monoclinic InSbS2 (space group Pm, #6)
functional: r2SCAN+rVV10
density: 4.82 g/cm³
cohesive energy: 3.43 eV/atom

Cu3Ti3NbO12 (space group R-3)
functional: r2SCAN meta-GGA
density: 5.12 g/cm³

a-Ge0.34Te0.45Se0.21
functional: r2SCAN+rVV10
remark: a learned potential made the glass
density: 5.12 g/cm³

Ga4Al2NSb5 (space group Pm)
functional: r2SCAN meta-GGA
density: 5.134 g/cm³
mean distance to the nearest neighbour: 2.422 Å
lattice constant a: 7.238 Å
lattice constant b: 4.192 Å
lattice constant c: 10.19 Å
β of the conventional cell: 90.25 °

a-In0.12Ge0.08Te0.8
functional: r2SCAN+rVV10
remark: a learned potential made the glass
density: 5.681 g/cm³
Young's modulus: 21.811 GPa
mean coordination: 2.737
mean bond length: 2.816 Å
formation energy: -0.029 eV/atom

Fe0.72Zr0.13Si0.15 metallic glass
functional: r2SCAN meta-GGA
remark: a learned potential made the glass
density: 7.03 g/cm³

tetragonal Ga3Fe (space group P42/mnm, #136)
functional: r2SCAN meta-GGA
density: 7.08 g/cm³
energy above competing phases: -18 meV/atom
cohesive energy: 3.40 eV/atom

trigonal Nd2O3 (space group P-3m1, #164), no spin
functional: r2SCAN meta-GGA
density: 7.22 g/cm³
measured: Nd2O3 (hexagonal, P-3m1): density 7.24 g/cm³ (298 K)

TiMo4Mn3 (space group R-3m)
functional: r2SCAN meta-GGA
density: 8.52 g/cm³
energy above competing phases: 185 meV/atom
cohesive energy: 4.51 eV/atom
states at Fermi level: 0.94 per eV per atom

hexagonal InPdY (space group P-62m, #189)
functional: r2SCAN meta-GGA
density: 7.890 g/cm³
mean distance to the nearest neighbour: 2.874 Å
lattice constant a: 7.697 Å
lattice constant c: 3.817 Å
mean distance from Pd to its 9 nearest neighbours: 2.945 Å
measured: a = 7.649, c = 3.819 Å (Fe2P type)

monoclinic InC (space group C2/m, #12)
functional: r2SCAN meta-GGA
density: 6.27 g/cm³
cohesive energy: 4.31 eV/atom
states at Fermi level: 0.255 per eV per atom

rhombohedral Rh3La (space group R-3m, #166)
functional: r2SCAN meta-GGA
density: 10.3 g/cm³